Task: estimate the r2SCAN+rVV10 result for I4/mmm Ca4As2O(101) on Cmcm SnSe(010).
Answer: work of separation 0.852 J/m², shortest distance across 2.74 Å and interface dipole -1.42 eV

Q: What does r2SCAN+rVV10 give for cubic Ge(100) grown on orthorhombic SiS2(010)?
A: The work of separation is 0.28 J/m², the shortest distance across is 3.25 Å and the interface dipole is 0.44 eV.